Computed values

Q: What does r2SCAN+rVV10 give for TlBr₂ (Pnna)?
A: The d_NN(Tl–Br) is 2.59 Å.

Q: What does r2SCAN give for K₂BaZn₃F₁₂ (R3̄m)?
A: The d_NN(Zn–F) is 1.87 Å, the d_NN(K–F) is 2.60 Å and the d_NN(Ba–F) is 2.70 Å.

Task: estimate the r2SCAN result for K₂PbCuF₈ (P1̄).
Answer: d_NN(Cu–F) 1.82 Å, d_NN(Pb–F) 2.05 Å and d_NN(K–F) 2.58 Å

Task: estimate the r2SCAN+U+rVV10 result for Pb₂MnO₂Cl₂ (C2/m).
Answer: d_NN(Mn–O) 2.02 Å, d_NN(Pb–O) 2.31 Å and d_NN(Mn–Cl) 2.65 Å